Computed values

r²SCAN gives monoclinic Sr5Si2N6 in C2/c a cell volume per atom of 16.6 A^3/atom.
r²SCAN predicts that monoclinic Ag2PbO2 in C2/c has a root-mean-square displacement of Ag along one axis at 298 K of 0.135 Å, a root-mean-square displacement of Pb along one axis at 298 K of 0.118 Å and a root-mean-square displacement of O along one axis at 298 K of 0.123 Å.
PBEsol gives tetragonal Li2GaBS4 in I-4 (at the lattice parameters of Li2ScBS4) a frequency of the lowest Γ-point optical mode (negative values denote imaginary frequencies) of 127.6 cm^-1, a mean clamped-ion dielectric constant of 5.262, a long-wavelength refractive index n∞ averaged over polarisation directions of 2.294 and a ne − no of 0.131.
r²SCAN predicts that the 99Ru Mössbauer spectrum of hexagonal Ba5Ru2O9Cl2 in P6_3/mmc has a Ru isomer shift relative to Ru metal of 0.06 mm/s, an electric quadrupole interaction parameter eQV_zz for ruthenium of -0.08 mm/s, a Vzz at the Ru nucleus of -1.03 ×10²¹ V/m² and an asymmetry parameter of the electric field gradient at Ru of 0.12.
r²SCAN predicts that Zr2PtAl3 in R-3m has an average Bader charge of Zr of 1.21 e, an average Bader charge of Pt of -3.62 e and an average Bader charge of Al of 0.40 e.
r²SCAN gives La2Rh3PdIn2 in P3m1 a DOS at EF of 0.55 per eV per atom.
r²SCAN gives trigonal Na2PtTeO6 in P-31c (at a temperature of 300 K) a 100 × F_cubic/F_harmonic at classical thermal displacements of 14, a percent 4-phonon contribution to τ⁻¹ of heat-carrying phonons of 9 and a coherence contribution to lattice thermal conductivity in percent of 3.
r2SCAN+rVV10 gives trigonal Cs2AgLaI6 in P-3m1 a conduction-band effective mass parallel to the ab plane of 0.58 m_0 and an electron effective mass along the c axis of 9.1 m_0.
r²SCAN predicts that the (100) face of monoclinic ordered Sc2Se0.5S2.5 in C2/m (Sc termination above 2 S) has a calculated electronic band gap of the surface of 0.44 eV.
r2SCAN+rVV10 gives tetragonal CuGaGeTe4 in I-4 (at a temperature of 600 K) a median mean free path of heat carriers of 34 nm, a median speed of heat-carrying phonons of 1.7 km/s and a median relaxation time of heat-carrying phonons of 18 ps.
r2SCAN+U and HSE06 gives orthorhombic AgFeF4 in Cmcm a strongest IR peak position of 516 cm^-1, an intensity of the strongest infrared line of 399 km/mol, an IR intensity summed over all modes of 1937 km/mol and a maximum polar LO phonon wavenumber of 618 cm^-1.
r2SCAN+rVV10 predicts that cubic ReTeSe in F-43m has a G of 52 GPa and a Young's modulus E of 130 GPa.